PBEsol gives LiFeAs [P4/nmm] a density of 5.41 g/cm^3 and a density of states at the Fermi level of 0.24 per eV per atom.

r2SCAN predicts that the (100) surface of Ta3Cr3C [Fd-3m] (ending in Ta over 2 Cr) has a workfunction of 4.0 eV.